First-principles data

Crystal, Space group, System, Functional, Remark, Result
triclinic C10H6N2O4, #2, "fluorine incorporated on the oxygen sublattice, site 2i at 0.29 0.43 0.92", r2SCAN+rVV10 with HSE06 band edges, further charges may be stable, unpaired electrons (charge +1) 0.00; unpaired electrons (charge 0) 1; unpaired electrons (charge -1) 0.00
hexagonal O9 Sc2 Se3, #176, "fluorine incorporated on the oxygen sublattice, site 12i at 0.17 0.75 0.58", r2SCAN with HSE06 band edges, -, unpaired electrons (charge +1) 0.00; unpaired electrons (charge 0) 1; unpaired electrons (charge -1) 0.00
rhombohedral Al2 O7 Sb2 Sr1, #155, tellurium incorporated on the antimony sublattice, r2SCAN with HSE06 band edges, -, unpaired electrons (charge +1) 0.00; unpaired electrons (charge 0) 1; unpaired electrons (charge -1) 0.00; unpaired electrons (charge -2) 1; unpaired electrons (charge -3) 0.00
SrNiF6, R-3m, O on F's site, r2SCAN with HSE06 band edges, -, unpaired electrons (charge +1) 0.00; unpaired electrons (charge 0) 1
trigonal Bi1 O6 Sb1 Sn1, #163, aluminum incorporated on the tin sublattice, r2SCAN with HSE06 band edges, further charges may be stable, unpaired electrons (charge 0) 1; unpaired electrons (charge -1) 0.00
scheelite ScVO4, -, scandium self-interstitial, r2SCAN with HSE06 band edges, -, unpaired electrons (charge +3) 0.00; unpaired electrons (charge +2) 1; unpaired electrons (charge +1) 2; unpaired electrons (charge 0) 3
monoclinic Cu1 P3 Si2, #9, "antisite copper on the silicon sublattice, site 4a at 0.01 0.25 0.5", r2SCAN with HSE06 band edges, further charges may be stable, unpaired electrons (charge -1) 0.00; unpaired electrons (charge -2) 1; unpaired electrons (charge -3) 0.00
monoclinic ordered Sc0.25Ga0.75N, #8, "antisite gallium on the nitrogen sublattice, site 2a at 0.31 0 0.3", r2SCAN with HSE06 band edges, further charges may be stable, unpaired electrons (charge -2) 0.00
orthorhombic Ge1 La1 Se4 Tl1, #61, aluminum incorporated on the germanium sublattice, r2SCAN+rVV10 with HSE06 band edges, -, unpaired electrons (charge +1) 0.00; unpaired electrons (charge 0) 1; unpaired electrons (charge -1) 0.00
hexagonal As1 Cu1 Sr1, #194, strontium self-interstitial, r2SCAN with HSE06 band edges, further charges may be stable, unpaired electrons (charge +2) 0.00; unpaired electrons (charge +1) 1; unpaired electrons (charge 0) 0.00
tetragonal LaVO4, -, chlorine incorporated on the oxygen sublattice, r2SCAN with HSE06 band edges, -, unpaired electrons (charge +1) 0.00; unpaired electrons (charge 0) 1
cubic Y2O3, -, yttrium self-interstitial, r2SCAN with HSE06 band edges, -, unpaired electrons (charge +3) 0.00; unpaired electrons (charge +2) 1